r2SCAN run on trigonal GaGeP in P3m1, trigonal finished: mean sound velocity (Debye average) = 3.89 km/s, longitudinal sound velocity along the fastest direction = 6.28 km/s, minimum sound velocity over all directions = 3.00 km/s, polycrystalline specific acoustic impedance ρv_L = 26.7 MRayl, κ_min (Cahill, 300 K) = 0.84 W/m-K